With r2SCAN meta-GGA, we obtain for CuGeAsS (R3m, rhombohedral) a unit cell volume (hexagonal axes, Z = 3) of 240.6 Å³.